First-principles data

At the GGA-PBE level, HgCuC2O6 (R-3) shows a conventional cell volume (hexagonal axes) of 336.6 Å³ and a number of atoms in the cell of 30.
According to PET-OMat-S (machine-learned potential), ordered Al0.5In2.5GaN3As (Imm2, no. 44) has a cell volume (32 atoms) of 544.3 Å³.
According to PET-OMAD-S (machine-learned potential), Be2TeO (Cm, no. 8) has a unit cell volume of 389.1 Å³ and a number of atoms in the cell of 24.
According to GGA-PBEsol, Ca3Ga2Ge4 (C2/m) has a volume of the conventional unit cell (Z = 2) of 389.2 Å³.
According to DFT-LDA, ZnInGaSe4 (I-4, no. 82) has a unit cell volume (Z = 2) of 335.0 Å³.
According to r²SCAN, TiIr2O6 (P42/mnm, no. 136) has a unit-cell volume of 191.0 Å³ and a number of formula units Z of 2.
According to r2SCAN+rVV10, Bi6MnSe10 (R-3m) has a volume of the conventional unit cell (hexagonal axes) of 1424 Å³, a number of formula units Z of 3 and a volume per atom of 27.93 Å³.
According to MACE-MPA-0 (machine-learned potential), HfZrGe2 (Pmmn) (remark: doubtful) has a unit cell volume of 151.9 Å³, a number of formula units Z of 2 and a volume per atom of 18.99 Å³.
According to HSE03, Ba2Ag4InSi3 (P-4m2, no. 115) has a volume of the conventional unit cell of 232.4 Å³ and a number of formula units Z of 1.
According to GGA-PBEsol, aluminum niobate (AlNbO4) (P21, no. 4) has a volume of the unit cell (Z = 2) of 117.3 Å³.
At the r²SCAN level, Cu3SnS4 (I-42m) shows a volume of the unit cell of 307.0 Å³ and a number of atoms in the cell of 16.
According to MACE-MPA-0 (machine-learned potential), NaCu3HfSe4 (P-43m, no. 215) has a unit cell volume of 218.0 Å³ and a number of atoms in the cell of 9.
According to r²SCAN, Li2NdIn (Fm-3m, no. 225) has a unit cell volume (16 atoms) of 341.8 Å³.
According to HSE06+D3(BJ), KrF3 (P21/c, no. 14) has a unit cell volume (16 atoms) of 282.6 Å³.
At the DFT-LDA level, VTiSi4 (Amm2, no. 38) shows a unit cell volume (12 atoms) of 156.7 Å³.
According to PET-OMat-S (machine-learned potential), PbTa5Ge6 (Cmmm, no. 65) has a unit cell volume of 461.7 Å³, a number of formula units Z of 2 and a volume per atom of 19.24 Å³.